Simulation summary

| Crystal | Symmetry | Method | Sizes of spin moments (with spin-orbit coupling, V) [μB] | Net spin moment (with spin-orbit coupling) [μB per formula unit] |
|---|---|---|---|---|
| sodium vanadium telluride (NaVTe₂) | C2/m | r2SCAN+rVV10 | 2.14 | 2.11 |